First-principles data

According to r²SCAN+rVV10, S3Zn2 (space group No. 20) has a volume of the unit cell (Z = 8) of 859.2 Å³ and a volume per atom of 21.48 Å³.
According to MACE-MPA-0 (machine-learned potential), Al2Ba3GaIr3Sr3 (space group No. 8) has a conventional cell volume of 849.0 Å³ and a number of formula units Z of 2.
According to r²SCAN, FeH4Rb (space group No. 12) has a unit cell volume (Z = 4) of 300.5 Å³.
According to r²SCAN, CaGeF6 (space group Pna21) has a unit cell volume (64 atoms) of 858.9 Å³.
At the SevenNet-0 (machine-learned potential) level, Ag2Cu2EuGe4Na (space group No. 21) shows a volume of the conventional unit cell (20 atoms) of 392.4 Å³ and a volume per atom of 19.62 Å³.
At the HSE06 level, Ag2BaSeSiTe3 (space group No. 8) shows a volume of the unit cell of 497.3 Å³ and a number of formula units Z of 2.
According to PET-OMat-S (machine-learned potential), CoF6Sc (space group No. 148) has a conventional cell volume (hexagonal axes, 24 atoms) of 320.6 Å³.
According to PBEsol, GeV7 (space group No. 200) has a cell volume of 104.2 Å³ and a number of atoms in the cell of 8.
According to optB88-vdW, olivine-type Cd2GeO4 (space group Pnma) has a cell volume V (Z = 4) of 393.1 Å³.
According to r²SCAN, Ca2OSc6 (space group No. 225) has a cell volume V (Z = 4) of 881.3 Å³.
At the PET-MAD-S 1.6+D3(BJ) (machine-learned potential) level, O4TaY (space group No. 141) shows a volume of the conventional unit cell (24 atoms) of 347.8 Å³.
According to PBEsol, Ni3S2 (space group No. 155) has a unit cell volume (hexagonal axes, Z = 3) of 192.9 Å³.